DFT results

Within r2SCAN+rVV10, Sc2Br3 (space group C2/m) is found to have a mean atomic volume of 28 A^3/atom.
Within r²SCAN, tetragonal Y₃Ge₂ (space group P4/mbm) is found to have a TC of 50 K, a magnetic transition temperature from mean-field theory (MFT) of 65 K, a Weiss constant θ of 63 K and a magnon bandwidth of 245 meV.
Within r²SCAN, Ca2GeO4 (space group Fddd) is found to have a ΔHf of -2.8 eV/atom.
rhombohedral Er₂Rh₃Si (space group R3̄m) was studied in r²SCAN, where its EFG Vzz (Rh) equals 10.7 ×10²¹ V/m², its asymmetry parameter of the electric field gradient at Rh equals 0.80, its EFG Vzz (Si) equals -3.02 ×10²¹ V/m² and its asymmetry parameter of the electric field gradient at Si equals 0.00.
orthorhombic BaZn₂Si₂O₇ (space group Cmcm) was studied in r2SCAN's bands fitted to HSE06's (with spin-orbit coupling), where its SOC-included HSE06 gap of the input bands equals 5.27 eV.
trigonal CdHgZn₄Te₆ (space group P3m1) was studied in HSE, where its mean atomic volume equals 31 A^3/atom.
Within r2SCAN+rVV10, orthorhombic CsAgPu₂S₄ (space group Cmcm) is found to have a net magnetization of 0.55 T.
The (0001) surface of Lu3Fe7Co2 (space group R-3m) was studied in r²SCAN, where its E_surf equals 2.0 J/m².
Within LDA, monoclinic YCuSe₂ (space group C2/m) is found to have a wavenumber of the lowest-lying optical phonon at the Brillouin zone centre (negative if imaginary) of 73.20 cm⁻¹.
Cu2HgSiTe3Se (space group Cm) was studied in r2SCAN+rVV10, where its pressure derivative of the band gap equals 16.3 meV/GPa, its computed volume deformation potential of the band gap aV equals -0.96 eV, its computed logarithmic volume derivative of the minimum direct bandgap equals -2.37 eV and its bulk modulus equals 59.1 GPa.
Within DD-RSH-CAM, barium replacing silicon (BaSi) in 4H-silicon carbide (site at 0 0 0, multiplicity 2, Wyckoff letter a) is found to have an emission linewidth at 300 K for electron capture by the 0 charge state of 0.42 eV.
Within r²SCAN, cubic Cu₂HfIn (space group Fm3̄m) is found to have an ε2^inter(3 eV) of 11 and an ε2^inter(5 eV) of 14.
tetragonal BaAu₄Al₈Ge (space group P4mm) was studied in r²SCAN, where its Ge 4s PDOS per atom integrated over occupied states equals 1.4, its DOS-weighted average of E − EF over occupied Ge 4s states equals -8.59 eV, its Ge 4p PDOS per atom integrated over occupied states equals 3.4 and its DOS-weighted average of E − EF over occupied Ge 4p states equals -2.95 eV.
Within r2SCAN+rVV10, tetragonal CsRbI₂ (space group P4/mmm) is found to have an EFG Vzz (Cs) of -1.27 ×10²¹ V/m², an asymmetry parameter of the electric field gradient at Cs of 0.00, an unsigned quadrupole coupling constant (QCC) of Cs of 0.105 MHz, a highest ν_NQR(Cs) of 0.023 MHz, an EFG Vzz (Rb) of 0.44 ×10²¹ V/m² and an asymmetry parameter of the electric field gradient at Rb of 0.00.
1T-HfSe2 (space group P-3m1) was studied in PET-MAD-S 1.6+D3(BJ) (machine-learned potential), where its mean atomic volume equals 25 A^3/atom.
a (101̄)-oriented monoclinic Sr₂YbSbO₆ surface (space group P2₁/c) (outermost layer O, subsurface O and O) was studied in r²SCAN, where its filled surface-state level above Ev equals 0.21 eV and its azimuthally averaged tensile surface stress equals 1.1 N/m.
hexagonal TlScS₂ (space group P6₃/mmc) was studied in r²SCAN, where its valence-band hole effective mass within the ab plane equals 0.81 m_0 and its m*h,∥c equals 0.18 m_0.
triclinic HfZrO₄ (101) [baddeleyite (-101)] deposited on InGaN₂ (110) [wurtzite (10-10)] was studied in r2SCAN+rVV10, where its work of separation W_sep equals 1.86 J/m², its shortest interfacial contact distance equals 1.94 Å and its interface dipole potential equals -0.42 eV.
Se vacancy in stannite CuZn2GaSe4 (space group I-42m) was studied in r2SCAN with HSE06 band edges, where its ZPL (e⁻ capture at q = +2) equals 1.09 eV and its classical NMP barrier (e⁻ capture, initial charge state +2) equals 0.00 eV.
Within r²SCAN, orthorhombic RbCa₂Cl₅ (space group Immm) (at p = 3 GPa) is found to have a longest Rb–X distance (X = first-shell neighbor) of 3.436 Å and a dilatation ΔV/V of -8.366 %.
Within MACE-MPA-0 (machine-learned potential), Sr6AlFeO2 (space group Fm-3m) (-1.5% uniaxial strain along [111], other dimensions held) is found to have a wavenumber of the lowest-lying optical phonon at the Brillouin zone centre (negative if imaginary) of -35.15 cm⁻¹.
La6Cu3Ni (space group Amm2) (+1% uniaxial strain along [010], other dimensions held) was studied in PET-OMAD-S (machine-learned potential), where its wavenumber of the lowest-lying optical phonon at the Brillouin zone centre (negative if imaginary) equals -29.19 cm⁻¹.
tetragonal In₂Al₂P₃As (space group P4̄m2) (-1.5% uniaxial strain parallel to [110]) was studied in GGA-PBEsol, where its mean atomic volume equals 23 A^3/atom.
Within r²SCAN, ZnGaF6 (space group R-3) is found to have an energy above the convex hull of 82 meV per atom, a cohesive energy per atom of 3.54 eV/atom and a crystal density of 4.43 g/cc.